Computed values

C6H3N2SBr in P-1 by r2SCAN+rVV10 => theoretical energy band gap 2.6 eV
hexagonal Zr₅Ge₃(101̄0) on top of hexagonal ScAl₃C₃(0001) by r2SCAN+rVV10 with HSE06 band edges (remark: this method failed a lab check: a barrier's change between two metals on one substrate) => n-type Schottky barrier height 0.165 eV, p-type Schottky barrier height 0.565 eV